When BGaLi2S4 in No. 7 is calculated with a calculation of effective masses (r²SCAN on HSE06's structure, without spin-orbit coupling), the holes' distance to the next band at their edge is 0.04 eV.